DFT results

Nb₂Al [I4/mcm, #140], Zn_Al defect, 1/16 substitution by WC => density of states within about 0.4 eV of the Fermi level 0.725 states/eV per atom
Y₃Pt₂Ni [P4/mmm, #123] by DFT (PBEsol) => density of states within about 0.4 eV of the Fermi level 0.592 states/eV per atom, shear modulus (Hill average) 41.46 GPa, Young's modulus (Hill average) 110.7 GPa, elastic constant C11 168.7 GPa, elastic constant C12 83.42 GPa, elastic constant C13 82.15 GPa
PdAu5In2 [Pbam], Zn substituting for In, 25% Zn by DFT-LDA => density of states within about 0.4 eV of the Fermi level 0.344 states/eV per atom
TiAu₄ [Pnma, #62], under biaxial strain of +1.5% in the (001) plane, other dimensions fixed by HSE06 hybrid DFT => density of states within about 0.4 eV of the Fermi level 0.322 states/eV per atom, energy relative to the unstrained cell 7.994 meV/atom, mean in-plane stress, positive in tension 4.835 GPa
Pb₃MgHg₂Te₆ [Cmmm, #65], P = 8 GPa by DFT (PBEsol) => density of states within about 0.4 eV of the Fermi level 0.264 states/eV per atom
CrCu₃ [Pm3̄m, #221] by r2SCAN meta-GGA => density of states within about 0.4 eV of the Fermi level 0.375 states/eV per atom, highest zone-centre vibration of the computed cell 264.9 cm⁻¹, largest spin moment on one atom 3.630 μB
Zr₃Ru₃Si₂Ge [P6̄2m, #189], P6̄2m ordered phase, 50% dissimilar pairs by r2SCAN meta-GGA => density of states within about 0.4 eV of the Fermi level 0.428 states/eV per atom
Sc₃BiS₂ [Immm, #71] by MGGAC => density of states within about 0.4 eV of the Fermi level 0.506 states/eV per atom